formula, symmetry, theory, result
KCd2InSe4, No. 121, r²SCAN, conventional cell volume (16 atoms) 493.1 Å³
Ta2VC2Si, No. 107, r²SCAN, conventional cell volume (12 atoms) 158.5 Å³
chalcopyrite AgGaTe2, -, HSE06, conventional cell volume (Z = 4) 493.5 Å³
BaAgSn, P63/mmc, r²SCAN+SOC, conventional cell volume 197.5 Å³; number of atoms in the cell 6; volume per atom 32.91 Å³
CdZnSi2O6, No. 146, PBEsol, "conventional cell volume (hexagonal axes, 30 atoms) 294.3 Å³"
CaCu2GaAl, No. 119, HSE06, conventional cell volume (10 atoms) 180.6 Å³; volume per atom 18.06 Å³
Y2PdCd, No. 123, PBEsol, conventional cell volume (Z = 1) 91.58 Å³
VCrMn2, No. 123, r²SCAN, conventional cell volume 55.28 Å³; number of formula units Z 1
NbTa2Ge2Si4, Fmm2, HSE06, conventional cell volume (36 atoms) 540.9 Å³
HgPb4, R-3m, r²SCAN, "conventional cell volume (hexagonal axes, Z = 3) 449.7 Å³; volume per atom 29.98 Å³"
NaLi2AcBi2, No. 164, B1WC, conventional cell volume (6 atoms) 159.2 Å³
Mg2SiO4, No. 164, rMS-RPBEl, conventional cell volume 152.0 Å³; number of atoms in the cell 14
Ru3IrCo3, R3m, MACE-MPA-0 (machine-learned potential), "conventional cell volume (hexagonal axes, Z = 3) 272.4 Å³; volume per atom 12.97 Å³"
Mn2Al2PbSi, No. 99, LDA, conventional cell volume 92.25 Å³; number of formula units Z 1
TlTaBr6, F-43m, rev-vdW-DF2, conventional cell volume (32 atoms) 1108 Å³
NbTa, No. 65, PBEsol, conventional cell volume 70.39 Å³; number of formula units Z 2
SrBe2H6, No. 139, r²SCAN, conventional cell volume (36 atoms) 392.8 Å³; volume per atom 10.91 Å³
CdNiSi2O6, No. 15, PBE, conventional cell volume (40 atoms) 458.8 Å³
Te8Se, C2, LDA, conventional cell volume 559.7 Å³; number of formula units Z 2; volume per atom 31.09 Å³
Ba2PbHfO6, No. 225, PBEsol, conventional cell volume (Z = 4) 595.5 Å³
hcp Er, -, r²SCAN, conventional cell volume (2 atoms) 62.24 Å³; volume per atom 31.12 Å³
Pb4Sn4Se2TeS5, No. 71, PBEsol, conventional cell volume (32 atoms) 843.0 Å³; volume per atom 26.34 Å³
Cu2ZnSiTeSe3, No. 8, r²SCAN+rVV10, conventional cell volume 354.1 Å³; number of formula units Z 2
Sc2Zr6In, P-6m2, r²SCAN, conventional cell volume (9 atoms) 208.3 Å³; volume per atom 23.14 Å³